{"compound": "Cu2Ni4Se5", "space_group": "P63/mmc", "method": "r²SCAN+rVV10", "maximum local magnetic moment [Bohr magnetons]": 1.17}